(001)-oriented CsCuBr<sub>3</sub> surface in C222<sub>1</sub>, Br termination above Cu, from the bulk band edges by HSE06 -> surface ionization potential 7.72 eV
(021)-oriented Ba<sub>2</sub>VN<sub>3</sub> surface in Cmce, Ba termination above N, Ba, N, V, N and BaN<sub>2</sub>, from the bulk band edges by HSE06 -> surface ionization potential 2.53 eV
K2PrSbS4 in P-1, (10-1) surface by r2SCAN+rVV10 (remark: 4f levels left out) -> surface ionization potential 4.44 eV
(01-1)-oriented ordered Ba<sub>0.75</sub>Sr<sub>0.25</sub>MoO<sub>4</sub> surface in P1, 2 Ba termination above 2 O, from the bulk band edges by HSE06 -> surface ionization potential 6.45 eV
rutile SnO2 in P42/mnm, (100) surface, ending in O over Sn, from the bulk band edges by HSE06 -> surface ionization potential 9.31 eV [lab value: SnO2 (P42/mnm): surface ionisation energy 7.9 eV (valence band maximum relative to vacuum)]
(100)-oriented LaOS surface in Cmce by r²SCAN -> surface ionization potential 5.55 eV
(100)-oriented RbH<sub>2</sub>PO<sub>3</sub> surface in P2<sub>1</sub>/c, H termination above P, O, RbO and O, from the bulk band edges by HSE06 -> surface ionization potential 7.81 eV
(103)-oriented Ba<sub>2</sub>PtH<sub>4</sub> surface in I4/mmm by r2SCAN+rVV10 -> surface ionization potential 4.37 eV
GaTeSiAs, 2D sheet, two layers, turned 180°, Te over As by rev-vdW-DF2 (remark: doubtful) -> ionization potential 5.49 eV
AuGaO2 in R-3m, (01-15) surface, ending in half a plane of Au over O, from the bulk band edges by r²SCAN -> surface ionization potential 5.17 eV
(101)-oriented Li<sub>2</sub>CuO<sub>2</sub> surface in Immm, Cu termination above Li, from the bulk band edges by r²SCAN -> surface ionization potential 4.70 eV
(100)-oriented columbite-type NiV<sub>2</sub>O<sub>6</sub> surface in Pbcn, O termination above V, from the bulk band edges by r2SCAN+U -> surface ionization potential 7.79 eV
Ag<sub>2</sub>AlF<sub>5</sub>, (010)-oriented film, about 14 Å thick (on the ordered crystal's own axes), with Cl for the outermost F by r²SCAN -> ionization potential 7.68 eV
(110)-oriented ordered CuGa<sub>0.5</sub>Al<sub>0.5</sub>S<sub>2</sub> surface in I-4, CuAlS<sub>2</sub> termination above CuGaS<sub>2</sub>, from the bulk band edges by HSE06 -> surface ionization potential 6.22 eV
Cu(BF4)2 (copper fluoroborate) in C2/m, No. 12, (010) surface, terminated by 2 F over CuB2F4, from the bulk band edges by HSE06 -> surface ionization potential 10.77 eV
(100)-oriented Sc<sub>4</sub>O<sub>4</sub>S<sub>3</sub> surface in Amm2, a half layer of ScO termination above S, from the bulk band edges by r²SCAN -> surface ionization potential 5.37 eV
(100)-oriented Ba<sub>4</sub>In<sub>6</sub>O<sub>13</sub> surface in Iba2, a half layer of O termination above O, from the bulk band edges by HSE06 -> surface ionization potential 5.97 eV
(100)-oriented n = 3 Ruddlesden-Popper Ca<sub>4</sub>Ti<sub>3</sub>O<sub>10</sub> surface, 3 O termination above 2 O, from the bulk band edges by r²SCAN -> surface ionization potential 6.42 eV
BeCd2SeTe2 in Imm2, (010) surface, 8.5 Å film by r²SCAN -> surface ionization potential 5.26 eV
RbInP2O7 in P21/c, (110) surface, ending in O over half a plane of Rb2O2 and Rb, from the bulk band edges by HSE06 -> surface ionization potential 7.88 eV
ScAsSe in Pnma, (001) surface, 4.5 Å film by LDA -> surface ionization potential 5.60 eV
(0001)-oriented CdP<sub>2</sub>O<sub>6</sub>N<sub>2</sub>H<sub>6</sub> surface in P-3 by r2SCAN+D4 -> surface ionization potential 7.40 eV
(001)-oriented BaGd<sub>2</sub>PdO<sub>5</sub> surface in P4/mbm, a half layer of O termination above Gd<sub>2</sub>O, from the bulk band edges by HSE06 -> surface ionization potential 6.81 eV
TeSe<sub>2</sub>, 2D sheet by r²SCAN -> ionization potential 5.77 eV
(010)-oriented MgGa<sub>2</sub>S<sub>4</sub> surface in C2/c, MgGa<sub>2</sub>S<sub>4</sub> termination above 2 S, from the bulk band edges by HSE06 -> surface ionization potential 6.59 eV
Na6CoS4 in P63mc, (10-10) surface, ending in Na over 2 Na, from the bulk band edges by r²SCAN -> surface ionization potential 3.09 eV
(100)-oriented HgIn<sub>2</sub>Te<sub>4</sub> surface in P-42c by r2SCAN+rVV10 -> surface ionization potential 5.19 eV
pyrite-type RuS2 in Pa-3, (111) surface, ending in 3 S over S, from the bulk band edges by HSE06 -> surface ionization potential 7.18 eV
ScAlN2 in P3m1, (11-20) surface, 6.6 Å film by optB88-vdW -> surface ionization potential 4.57 eV
(10-1)-oriented C<sub>6</sub>H<sub>12</sub>N<sub>2</sub>O<sub>6</sub>P<sub>2</sub>Zn<sub>2</sub> surface in P2<sub>1</sub>/c, H termination above a half layer of C, N and OH, from the bulk band edges by HSE06 -> surface ionization potential 7.15 eV
K2RuCl6 (potassium hexachlororuthenate(IV)) in C2/m, No. 12, (100) surface, terminated by Cl over K, from the bulk band edges by r2SCAN+rVV10 -> surface ionization potential 5.81 eV
(0001)-oriented Be<sub>2</sub>(BO<sub>3</sub>)F surface in R-3c, a half layer of F termination above Be, from the bulk band edges by r²SCAN -> surface ionization potential 10.27 eV